{"formula": "K₂CdTe₂", "sg": "Ibam, orthorhombic", "xc": "DFT (r2SCAN)", "band gap Eg neglecting spin-orbit coupling (r2SCAN) [eV]": 2.38}
{"formula": "Tl3Sc2USe6", "sg": "C2/m", "xc": "hybrid DFT (HSE06)", "theoretical minimum direct band gap [eV]": 1.34}
{"formula": "HfPt₉Al₂", "sg": "P4/mmm, tetragonal", "xc": "DFT (r2SCAN)", "unscreened plasma energy of the conduction electrons [eV]": 3.54, "smallest eigenvalue of the unscreened plasma frequency tensor [eV]": 3.31, "lowest plasmon energy ħω_pl [eV]": 21.42, "solar absorptance of an opaque sample [%]": 43, "VLT (10 nm film) [%]": 11, "width of the hyperbolic frequency range [eV]": 0.00}
{"formula": "La₆Si₇Br₃(010)", "sg": "Pmmn, orthorhombic", "case": "La-terminated, with Br beneath", "xc": "DFT (r2SCAN)", "vertical relaxation of surface lanthanum (negative towards the centre of the slab) [Å]": -0.21}
{"formula": "C₁₆H₁₂BrClO₂S", "sg": "P-1, triclinic", "xc": "r²SCAN+rVV10 shifted to the HSE06 gap", "n(0)": 1.82, "clamped-ion dielectric permittivity ε(∞)": 3.31, "real part of the complex refractive index at 589 nm": 1.87, "Δn(λ → ∞)": 0.172, "birefringence at 589 nm": 0.194, "Abbe number Vd": 21}
{"formula": "P63mc GaN(11-20) on Pna21 MgGeN2(010)", "xc": "r²SCAN+rVV10", "work per unit area to separate the interface into two free surfaces [J m-2]": 4.10, "shortest film–substrate distance [Å]": 1.89, "interfacial dipole [eV]": 0.724}
{"formula": "P63/mmc Ti3Al(0001) on R-3m B6P(0001)", "xc": "r²SCAN+rVV10", "remark": "this method failed a lab check: work of separation", "work per unit area to separate the interface into two free surfaces [J m-2]": 5.08}
{"formula": "Rb₃Li₂GaMo₄O₁₆", "sg": "I-42d, tetragonal", "xc": "hybrid DFT (HSE06)", "theoretical minimum direct band gap [eV]": 5.64, "theoretical band gap in the presence of spin-orbit coupling [eV]": 5.63}